Simulation summary

Q: What does r²SCAN give for In₂La₃Zn in P4/mmm (remark: metallic, and in good metals electrons carry most of the heat)?
A: The Pugh ratio (K/G) is 1.98, the longitudinal sound velocity is 3.51 km/s, the sound velocity vT (shear mode) is 1.93 km/s, the Debye-averaged speed of sound is 2.15 km/s, the ΘD is 207 K and the glass limit of κ_lat is 0.43 W/(m·K).